Simulation summary

Compound & Symmetry & Theory & Result \\
\hline
OsLiNaBr₆ & P3̄1c, no. 163 & r2SCAN+rVV10 & distance to the next valence band of its spin 0.00 eV \\
Fe₂CsP₅O₁₆ & Pc, no. 7 & r2SCAN+U & distance to the next valence band of its spin 0.02 eV \\
PdHg₂AgF₈ & P2/m, no. 10 & r²SCAN & distance to the next valence band of its spin 0.05 eV \\
DyCeK₂Se₄ & P2/m, no. 10 & r2SCAN+rVV10 & distance to the next valence band of its spin 1.49 eV; distance to the valence top of the other spin 1.50 eV \\
VNpNa₂O₆ & C2/m, no. 12 & r²SCAN & distance to the next valence band of its spin 0.81 eV \\
CoTiS₃O₁₂ & Cc, no. 9 & r2SCAN+U & distance to the next valence band of its spin 0.01 eV \\
TiGaBa₂Te₅ & Cmc2₁, no. 36 & r2SCAN+rVV10 & distance to the next valence band of its spin 0.00 eV \\
NiGdLiGe & F4̄3m, no. 216 & r²SCAN & distance to the next valence band of its spin 0.11 eV \\
MnFr₂S₂ & Ibam, no. 72 & r2SCAN+rVV10 & distance to the next valence band of its spin 0.00 eV \\
CuLiNa₂F₆ & P2₁/c, no. 14 & r²SCAN & distance to the next valence band of its spin 0.00 eV \\
C₂H₆NiO₆ & P2₁/c, no. 14 & r2SCAN+U+rVV10 & distance to the next valence band of its spin 0.01 eV \\
Cr₂MnAg₂S₆ & C2/m, no. 12 & r²SCAN & distance to the next valence band of its spin 0.05 eV \\